{"formula": "lanthanum manganese fluoride LaMnF5", "sg": "No. 15", "xc": "r²SCAN+U", "mean Bader basin volume (La) [Å³]": 18.9, "mean Bader basin volume (Mn) [Å³]": 10.3, "mean Bader basin volume (F) [Å³]": 17.4}
{"formula": "C12H8N2O5", "sg": "C2/c", "xc": "r²SCAN+SOC", "valence spin splitting [meV]": 0.00, "valence spin splitting coefficient α [eV Å]": 0.00, "conduction spin splitting [meV]": 0.00, "conduction spin splitting coefficient α [eV Å]": 0.00}
{"formula": "iridium platinum silicide IrPt3Si4", "sg": "No. 6", "case": "(011) surface plane, terminated by 2 Si over 2 Pt", "xc": "r2SCAN", "work function [eV]": 4.93}
{"formula": "titanium niobium carbide Ti2NbC", "sg": "No. 12", "xc": "r2SCAN", "rms displacement along one axis at 298 K (Ti) [Å]": 0.067, "rms displacement along one axis at 298 K (Nb) [Å]": 0.099, "rms displacement along one axis at 298 K (C) [Å]": 0.071}
{"formula": "SrZnOTe", "sg": "P63mc", "case": "-1.5% biaxial strain in the (10-10) plane", "xc": "r²SCANh", "computed band gap [eV]": 3.07}
{"formula": "iron phosphorus trisulfide", "sg": "No. 12", "xc": "r²SCAN+rVV10", "hole mass (along a) [m_e]": 2.5}
{"formula": "Ca-Ga compound Ca3Ga4", "sg": "No. 71", "case": "(103) surface plane, terminated by Ca over Ga", "xc": "r2SCAN", "tensile surface stress averaged over directions [N/m]": 0.5}
{"formula": "Ag-In-Sn compound AgInSn", "sg": "No. 186", "xc": "r2SCAN", "resistivity times mean free path, ρλ (along c) [10⁻¹⁶ Ω m²]": 9.992}
{"formula": "Sn2ZnO2Cl2", "sg": "No. 12", "xc": "HISS", "computed band gap [eV]": 3.34}
{"formula": "monoclinic Ga2S3", "sg": "Cc", "case": "interstitial S, in the growth that favours it most", "xc": "r²SCAN with HSE06 band edges", "formation energy with Fermi level at valence band top (charge +2) [eV]": 0.63, "formation energy with Fermi level at valence band top (charge +1) [eV]": 1.03, "formation energy with Fermi level at valence band top (charge 0) [eV]": 1.59, "formation energy with Fermi level at valence band top (charge -1) [eV]": 4.36, "formation energy with Fermi level at valence band top (charge -2) [eV]": 6.12}
{"formula": "tin monoxide (001) [P4/nmm]/lanthanum aluminate (100) [Pm-3m] interface", "xc": "r²SCAN+rVV10", "work of separation [J/m²]": 0.692, "shortest distance across [Å]": 2.12, "interface dipole [eV]": 1.36}
{"formula": "Sr-Y-Fe compound SrY3Fe", "sg": "No. 221", "xc": "r2SCAN", "nearest neighbours (Y–Fe) [Å]": 2.73, "nearest neighbours (Sr–Y) [Å]": 3.87}
{"formula": "Ba-La compound BaLa5", "sg": "No. 123", "xc": "r2SCAN", "permittivity at 633 nm (ε1)": -11, "permittivity at 633 nm (ε2)": 18}
{"formula": "sodium metaborate", "sg": "No. 122", "xc": "r²SCAN, harmonic", "lowest optical phonon at Γ (negative if imaginary) by r2SCAN [cm⁻¹]": 167, "highest phonon at Γ without the LO shift by r2SCAN [cm⁻¹]": 982, "lowest phonon among the waves that double the cell (negative if imaginary) by r2SCAN [cm⁻¹]": -28, "most imaginary phonon (negative, or 0 if there is none) by r2SCAN [cm⁻¹]": -28, "top of the phonon spectrum by r2SCAN [cm⁻¹]": 1140}
{"formula": "sodium manganese indium bromide NaMn2InBr6", "sg": "No. 15", "xc": "r²SCAN+U+rVV10", "magnetic moment [μB/atom]": 0.00}
{"formula": "P4mm PbTiO3(100) on R3m BaTiO3(11-20)", "xc": "r²SCAN+rVV10", "work of separation [J/m²]": 1.28, "shortest distance across [Å]": 1.90, "interface dipole [eV]": 0.516}
{"formula": "Cu-Pt-Ag-Al compound CuPtAgAl", "sg": "No. 216", "xc": "PBEsol", "remark": "without LO-TO splitting", "highest zone-center phonon [cm-1]": 227}
{"formula": "lead yttrium iodide PbY2I2", "sg": "No. 166", "xc": "r²SCAN+rVV10", "computed band gap [eV]": 0.25}
{"formula": "defect chalcopyrite ZnGa2Se4", "sg": "I-4", "case": "at 300 K", "xc": "r2SCAN", "cubic forces at classical thermal displacements percent of harmonic": 18, "four phonon percent of heat carrying phonons scattering": 8, "tunnelling percent of conductivity": 1}
{"formula": "YSc2P3", "sg": "P-3m1", "xc": "r2SCAN", "states at the Fermi level [per eV per atom]": 0.096}
{"formula": "nickel scandium selenide NiSc2Se5", "sg": "No. 8", "xc": "r²SCAN+rVV10", "volume [Å³/atom]": 21.5}
{"formula": "Ge2MnSe4", "sg": "C2/m", "case": "spins 120° spiral", "xc": "PBEsol", "magnetic moment [μB/atom]": 0.00}
{"formula": "ordered Hf0.5Zr0.5O2", "sg": "No. 65", "case": "Vac_O, crystallographic position 4j, x/a = 0, y/b = 0.19, z/c = 0.5", "xc": "DD-RSH-CAM", "remark": "further charges may be stable", "zero phonon line (hole capture at charge +1) [eV]": 4.34, "relaxation energy (hole capture at charge +1) [eV]": 1.21, "mean phonon energy (hole capture at charge +1) [meV]": 54, "lower bound on the Huang Rhys factor (hole capture at charge +1)": 22.3, "classical barrier to nonradiative capture (hole capture at charge +1) [eV]": 2.02, "emission peak if radiative (hole capture at charge +1) [eV]": 3.13}
{"formula": "ordered In0.125Al0.875N", "sg": "No. 8", "xc": "r²SCAN shifted to the HSE06 gap", "onset of direct absorption at 1 per μm [eV]": 4.56, "computed onset above band gap [eV]": 0.03, "onset of direct absorption at 10 per μm [eV]": 5.34, "direct absorption at 589 nm [per μm]": 0.00, "efficiency of an ideal solar cell 0.5 μm thick by direct absorption [%]": 0.0}
{"formula": "radium strontium hafnium oxide Ra4SrHf5O15", "sg": "No. 166", "case": "(01-12) surface plane", "xc": "r2SCAN", "surface energy [J/m2]": 1.28}
{"formula": "nickel aluminum silicide Ni3Al2Si", "sg": "No. 65", "xc": "r2SCAN", "nearest neighbours (Ni–Al) [Å]": 2.45, "nearest neighbours (Ni–Si) [Å]": 2.45}
{"formula": "titanium nickel nitride Ti3NiN", "sg": "No. 63", "xc": "PET-OMat-S (machine-learned potential)", "volume [Å³/atom]": 12.9}
{"formula": "calcium tin hydride Ca5Sn3H", "sg": "No. 140", "xc": "r2SCAN", "log moment slope with log volume": 2.77, "hydrostatic bulk modulus [GPa]": 39.1}
{"formula": "tantalum chromium silicide TaCrSi4", "sg": "No. 12", "xc": "r2SCAN", "elastic constant (C44) [GPa]": 200, "elastic constant (C55) [GPa]": 183, "elastic constant (C66) [GPa]": 205, "elastic constant (C15) [GPa]": -7.7, "elastic constant (C25) [GPa]": -19.8, "elastic constant (C35) [GPa]": 57.8}
{"formula": "Si2(CN2)N2", "sg": "No. 41", "case": "P_N, on the 8b lattice site at 0.03, 0.09, 0.06", "xc": "r²SCAN with HSE06 band edges", "remark": "further charges may be stable", "transition level above valence band (+2/+1) [eV]": 0.86, "transition level below conduction band (+2/+1) [eV]": 4.92, "transition level above valence band (+1/0) [eV]": 1.18, "transition level below conduction band (+1/0) [eV]": 4.59}
{"formula": "barium zinc sulfide Ba2ZnS3", "sg": "No. 62", "case": "calculated at 600 K", "xc": "r²SCAN+rVV10", "lattice thermal conductivity [W/(m K)]": 1.2, "isotopically pure lattice thermal conductivity [W/(m K)]": 1.2, "lattice thermal conductivity in 100 nm grains [W/(m K)]": 0.94, "lattice thermal diffusivity [mm²/s]": 0.75, "isochoric heat capacity [MJ/(m³ K)]": 1.54, "heat capacity weighted anharmonic linewidth percent of frequency": 4.8}
{"formula": "NaCaBrCl2", "sg": "No. 11", "xc": "HSE06", "computed least direct gap [eV]": 5.89, "computed band gap with spin-orbit coupling [eV]": 5.79}